Calculated properties

r2SCAN meta-GGA gives hexagonal Al₃PtMg₂ (P6₃/mmc, no. 194) a field gradient Vzz (Al) of 1.42 ×10²¹ V/m², a field gradient's asymmetry (Al) of 0.19, a quadrupole coupling size (Al) of 5.03 MHz and a highest NQR line (Al) of 1.50 MHz.
RPA+ on HSE06's orbitals predicts that diffusion of interstitial Au in GaP (zinc-blende, 1- charge state) (remark: HSE06's gap at that k-point is only 0.35 eV in one structure, and the RPA is unsure at small gaps; HSE06's own value at that k-point differs by 0.38 eV from that with the cell's usual sampling, so the defect's levels disperse or its state differs) has a migration barrier (in all three dimensions) of 1.16 eV.
r2SCAN meta-GGA predicts that η-carbide-type Cu₂Ti₄O has a shear modulus of 86.9 GPa, a Young's modulus of 222 GPa, a Poisson ratio of 0.28, a density of 6.01 g/cm³, a hydrostatic bulk modulus of 166 GPa and a universal anisotropy index of 0.05.
r2SCAN meta-GGA predicts that the orthorhombic AlCr₂VB₄(100) surface (Pmmm, no. 47) (VAlB₂ termination above Cr₂B₂) has a work function of 4.51 eV.
r²SCAN+rVV10 with HSE06 band edges gives antisite S on the In sublattice in monoclinic In₂Se₂S (C2/m, no. 12) (site 4i at 0.12 0 0.44, in the growth that favours it most) (remark: The perfect crystal gains by a distortion that a defect or a carrier set off in another calculation, so it is probably unstable at 0 K, and these numbers are for the undistorted form) a formation energy with Fermi level in mid gap of 1.39 eV.
r2SCAN meta-GGA gives rhombohedral In₂Rh₃Nb₂ (R3̄m, no. 166) an interband ε2 (0.5 eV) of 46, an interband ε2 (0.75 eV) of 43, an interband ε2 (1 eV) of 33, an interband ε2 (1.25 eV) of 25, an interband ε2 (1.5 eV) of 22 and an interband ε2 (2 eV) of 19.
r2SCAN meta-GGA predicts that hexagonal GaCuMn (P6₃/mmc, no. 194) has a bulk modulus of 113 GPa.
DFT-LDA gives Mg3ZnO4 (P-6m2) (-0.75% biaxial strain in the (0001) plane) a volume of 10.8 Å³/atom.
r2SCAN meta-GGA gives the tetragonal Pd₅Y₂Si₂(001) surface (P4/mmm, no. 123) a surface energy of 1.33 J/m2.
r2SCAN meta-GGA predicts that a random substitutional alloy of LaPd₂Ga₁.₅Sb₀.₅ (P4/nmm, no. 129) has a mixing energy of -14.0 meV/atom, an interaction parameter of -0.187 eV per shared site, a density of 8.41 g/cm³ and a volume above Vegard's law of 0.1 %.
r²SCAN+rVV10 gives monoclinic AuRb₆I₂Br₃ (C2/m, no. 12) an electron mass (along b) of 0.47 m_e, an electron mass (along c) of 1.2 m_e and an electron mass (normal to the bc plane) of 21 m_e.
r2SCAN meta-GGA predicts that tetragonal PdIr₂Zr (P4/mmm, no. 123) has an interband ε2 (0.5 eV) of 22, an interband ε2 (0.75 eV) of 54, an interband ε2 (1 eV) of 39, an interband ε2 (1.25 eV) of 25, an interband ε2 (1.5 eV) of 25 and an interband ε2 (2 eV) of 20.
r2SCAN meta-GGA predicts that orthorhombic AuNbTa₂ (Cmmm, no. 65) has a resistivity times mean free path along worst axis of 18.4 ×10⁻¹⁶ Ω m².
DFT (PBEsol) predicts that Mo2NiPt (P2/m) (2 + 2 superlattice) has an energy of formation of -0.17 eV/atom.
r2SCAN meta-GGA gives trigonal Al₅GaP₆ (P3m1, no. 156) a density of 2.635 g/cm³, a mean distance to the nearest neighbour of 2.370 Å, a lattice constant a of 3.871 Å, a lattice constant c of 18.96 Å and a mean distance from the P site to its 4 nearest neighbours of 2.371 Å.
r²SCAN+U predicts that orthorhombic LaTiO3 (Pnma) has a distance to the next valence band of its spin of 0.05 eV.